compound; space group; functional; result
HfNi₂Cu; P4/mmm; PBEsol+DMFT; electronic heat capacity coefficient γ 3.228 mJ/(mol K²)
cubic antiperovskite Ni₃CuN; -; PBEsol+DMFT; electronic heat capacity coefficient γ 21.370 mJ/(mol K²)
Sr₂CaPt₄Ga₃; P-4m2; r²SCAN; "energy above hull 60 meV/atom; cohesive energy 4.60 eV/atom; states at Fermi level 0.49 per eV per atom; unenhanced Sommerfeld coefficient 11.5 mJ/(mol K²); density 9.46 g/cm³; formation energy with spin-orbit coupling -0.874 eV/atom"
Y₃Pt₂Si₄; C2/m; r²SCAN; "energy above hull 9 meV/atom; cohesive energy 5.86 eV/atom; states at Fermi level 0.40 per eV per atom; unenhanced Sommerfeld coefficient 8.46 mJ/(mol K²); density 7.20 g/cm³; formation energy with spin-orbit coupling -1.144 eV/atom"